Computed values

1. In4SnSe4 [#205]: r2SCAN+D3(BJ)-ATM unit-cell volume 2105 Å³, number of atoms in the cell 72
2. TiNb2Cd [#131]: HISS cell volume 143.5 Å³, number of atoms in the cell 8, volume per atom 17.93 Å³
3. Sc3Ag4Al4 [Immm]: DFT (r2SCAN) unit cell volume (Z = 2) 403.9 Å³
4. MgZn2O3 [#8]: DFT-PBEsol cell volume V (Z = 4) 284.5 Å³
5. CdHgSe2 [P-4m2]: DFT-PBE cell volume V 121.0 Å³, number of atoms in the cell 4, volume per atom 30.26 Å³
6. Zn2SSe [#156]: PET-MAD-S 1.6 (machine-learned potential) unit cell volume (4 atoms) 84.67 Å³
7. In2GaAs3 [#119]: PET-MAD-S 1.6 (machine-learned potential) unit-cell volume 318.1 Å³, number of formula units Z 2
8. Hf4Nb4InSn [#65]: optB86b-vdW conventional cell volume (Z = 2) 400.6 Å³, volume per atom 20.03 Å³
9. CoSb3 [Im-3]: DFT (r2SCAN) unit cell volume (Z = 8) 742.7 Å³, volume per atom 23.21 Å³
10. PbSnSb2O8 [#12]: MACE-MPA-0 (machine-learned potential) volume of the conventional unit cell (Z = 2) 350.5 Å³, volume per atom 14.60 Å³
11. delta-NbNi3: BLYP volume of the conventional unit cell 103.6 Å³, number of formula units Z 2
12. TlAuTe [#198]: r2SCAN+rVV10 conventional cell volume 358.7 Å³, number of formula units Z 4
13. Li2CdPb [#225]: DFT (r2SCAN) unit-cell volume (Z = 4) 316.2 Å³
14. YF3 [#221]: PET-MAD-S 1.6+D3(BJ) (machine-learned potential) volume of the unit cell 81.83 Å³, number of atoms in the cell 4, volume per atom 20.46 Å³
15. MnAuSe2 [P63/mmc]: DFT (r2SCAN) cell volume (Z = 2) 187.0 Å³, volume per atom 23.37 Å³
16. theta-Al2Cu: DFT (r2SCAN) unit cell volume 172.5 Å³, number of formula units Z 4
17. TiWMoC2 [#160]: DFT (r2SCAN) cell volume V (hexagonal axes) 175.2 Å³, number of formula units Z 3, volume per atom 11.68 Å³
18. Mg8Zn3GaSe12 [Cm]: DFT (r2SCAN) volume of the unit cell (Z = 4) 2436 Å³
19. HfNbSi4C6 [#8]: DFT (r2SCAN) unit cell volume (Z = 2) 283.0 Å³
20. SnGePb10 [#156]: DFT-PBEsol unit cell volume 468.4 Å³, number of formula units Z 1
21. TaWMo4CuIr [#25]: MACE-MPA-0 (machine-learned potential) volume of the unit cell (Z = 1) 123.9 Å³, volume per atom 15.49 Å³
22. Mg2PN3 [#36]: r2SCAN+D4 cell volume V (Z = 4) 256.4 Å³
23. Ni3AlO6 [#146]: r2SCAN+U cell volume V (hexagonal axes) 270.3 Å³, number of atoms in the cell 30
24. Be3Cd2Zn2S7 [R3m]: DFT-PBEsol unit-cell volume (hexagonal axes, 42 atoms) 774.1 Å³
25. Rb5AgO2Te [#123]: MACE-MPA-0 (machine-learned potential) unit cell volume 313.3 Å³, number of formula units Z 1
26. MnGe2 [#139]: HISS (remark: doubtful) volume of the unit cell (6 atoms) 104.9 Å³
27. Cd3SeTe2 [#8]: bond-order (force field) unit-cell volume (24 atoms) 761.1 Å³
28. TiMo2B4 [#71]: DFT-PBEsol conventional cell volume (Z = 2) 131.3 Å³
29. ErPdSb [#186]: DFT (r2SCAN) unit-cell volume 132.0 Å³, number of formula units Z 2, volume per atom 22.00 Å³
30. Ag7Sn [#225]: GAM unit cell volume 628.1 Å³, number of atoms in the cell 32, volume per atom 19.63 Å³
31. Sr2HFBr2 [#115]: DFT-PBEsol cell volume V 126.0 Å³, number of formula units Z 1
32. CdTiSeO6 [P312]: DFT (r2SCAN) unit cell volume (Z = 1) 103.9 Å³